Simulation summary

[r2SCAN+rVV10] B2AsP in I-42d: E_form = -0.3 eV/atom
[r2SCAN+rVV10] Na3CrV2Te6 in C2/m: theoretical band gap including spin-orbit coupling = 0.00 eV
[r2SCAN] Y8C3OS3 in R-3m: number of electrons per f.u. not assigned to any atom = 0.57
[Ziman's formula (on r2SCAN's electron-phonon coupling, with PBEsol's spin-orbit correction)] Lu4Sb3Se in Cmmm, spin-orbit: if heavy: relative increase in electron-phonon resistivity with temperature at 300 K in r²SCAN (spin-orbit correction included, if any) = 0.348 % per K